Simulation summary

We ran DFT-LDA on a (100)-oriented Y4Ga2O surface [I4/mmm] (11.2 Å film) (remark: doubtful: it includes the strain energy of another functional's geometry) and found that its surface energy is 1.24 J/m². We ran r2SCAN+rVV10 on C30H18N6O4S12 [P-1] and found that its formation energy is 0.02 eV per atom. We ran HSE06 hybrid DFT on LiBaAs [P4/nmm] and found that its theoretical smallest direct gap is 0.828 eV. We ran r2SCAN meta-GGA on a small electron polaron in wurtzite GaP (remark: no self-trapped carrier was found) and found that its trapping energy is 0.00 eV. We ran r2SCAN meta-GGA on La2MgCu [P4/mmm] and found that its bulk modulus is 42 GPa. When a Ge dopant on an In site (Ge_In) in InAs (in the growth that favours it most) is calculated with r2SCAN+rVV10 with HSE06 band edges, the formation energy with Fermi level in mid gap is 0.08 eV. When Bi vacancy in kyawthuite (BiSbO4) [C2/c] is calculated with HSE06 hybrid DFT, the transition level above valence band (+3/+2) is 0.66 eV, the transition level below conduction band (+3/+2) is 3.64 eV, the transition level above valence band (+2/+1) is 0.68 eV, the transition level below conduction band (+2/+1) is 3.61 eV, the transition level above valence band (+1/0) is 1.45 eV and the transition level below conduction band (+1/0) is 2.85 eV. We ran PET-MAD-S 1.6+D3(BJ) (machine-learned potential) on CH3N3O2Se [P-1] (+1.6% biaxial strain in the (010) plane) and found that its volume is 12.0 Å³ per atom. We ran DD-r2SCANH with spin-orbit coupling on BiRhWO6 [P3] and found that its excess of the least direct gap over the band gap by DD-r2SCANH is 0.29 eV. When P63/mmc La(0001) on P63mc AlN(0001)A, fit 3 is calculated with r2SCAN+rVV10, the shortest distance across is 2.40 Å and the interface dipole is 0.139 eV. We ran r2SCAN+rVV10 on C6H9GdO9 [P2_1] and found that its mean Bader charge (Gd) is 2.30 e, its mean Bader charge (H) is 0.27 e, its mean Bader charge (C) is 1.10 e and its mean Bader charge (O) is -1.26 e. When Tl2MnBr4 [P2_1/m] is calculated with r2SCAN+SOC, the magnetic anisotropy constant is 0.054 MJ/m³ and the magnetic anisotropy energy is 0.077 meV per magnetic atom.